Simulation summary

We ran r2SCAN meta-GGA on HfZr7 (Immm, #71) and found that its total magnetic moment is 0.00 μB/formula unit.
We ran DFT (PBE) on AuBiCr2O6 (Pmm2, #25) (remark: another spin order may be lower) and found that its total magnetic moment is 4.0 μB/formula unit.
When La2ScFeO6 (P-6m2, #187) is calculated with HSEsol (remark: another spin order may be lower), the total magnetic moment is 5.0 μB/formula unit.
When BiNF (R3m, #160) is calculated with r2SCAN+rVV10, the total magnetic moment is 0.00 μB/formula unit.
When Nd2MnIr4As3 (P-4m2, #115) is calculated with PBEsol+SOC (remark: another spin order may be lower), the total magnetic moment is 8.62 μB/formula unit.
When Fe3Co9Si4 (I4/mmm, #139) is calculated with r2SCAN meta-GGA, the total magnetic moment is 21.00 μB/formula unit.
When Pd4AlGe3 (Cm, #8) is calculated with r2SCAN meta-GGA, the total magnetic moment is 0.00 μB/formula unit.
We ran r2SCAN+rVV10 on CsYSe2 (P63/mmc, #194) and found that its total magnetic moment is 0.00 μB/formula unit.